Simulation summary

Crystal & Space group & Method & Remark & Result & measured \\
\hline
W3Sn & Pm-3n & DFT (r2SCAN) & - & bulk modulus 260 GPa & - \\
trigonal P2 Pd3 S8 & P$\bar{3}$m1 & r2SCAN+rVV10 & - & specific heat c$_{v}$ at 298 K 0.433 J g⁻¹ K⁻¹ & - \\
trigonal Bi1 O6 Sc1 Te1 & P$\bar{3}$1c & DFT (r2SCAN) & - & bulk modulus 139 GPa & - \\
triclinic Cu1 Mg2 O6 Te1 & P1 & DFT (r2SCAN) & - & elastic stiffness C24 40.9 GPa; elastic stiffness C25 -4.9 GPa; elastic stiffness C26 1.9 GPa; elastic stiffness C34 30.0 GPa; elastic stiffness C35 -12.7 GPa; elastic stiffness C36 3.6 GPa & - \\
tetragonal Au3 V1 & P4/mmm & HISS & not the ground state; doubtful & V/N 16.5 Å³/atom & - \\
TlDySe2 & R-3m & r2SCAN+rVV10 & 4f levels left out & energy above hull (E$_{hull}$) 0.0 meV atom⁻¹; ρ$_{calc}$ 7.68 g cm⁻³; DFT+SOC formation energy -1.574 eV/atom & density 7.44 g/cm³ (α-NaFeO2 type, X-ray) \\
monoclinic B1 Ba2 Ga2 Ir2 & C2/m & DFT (r2SCAN) & - & wavelength of the reflectance dip 740 nm; reflectance at the dip minimum 38 % & - \\
monoclinic Cu2 S1 Se3 Sn1 Zn1 & Cm & DFT (r2SCAN) & - & enthalpy of formation -0.50 eV/atom & - \\